First-principles data

Ca(OH)2 (P-3m1, trigonal); HSEsol; volume of the conventional unit cell (Z = 1): 52.50 Å³; volume per atom: 10.50 Å³